Computed values

When rhombohedral ordered Mg0.25Zn0.75CO3 (R-3) is calculated with r2SCAN meta-GGA, the average phonon frequency of the Mg atoms is 312 1/cm, the average phonon frequency of the Zn atoms is 165 1/cm, the average phonon frequency of the C atoms is 1024 1/cm and the average phonon frequency of the O atoms is 543 1/cm.